wurtsalt ZnZrN2 [No. 156] by evGW0 from r²SCAN → minimum vertical QP gap in eigenvalue-only self-consistent GW with fixed W (evGW0) 3.97 eV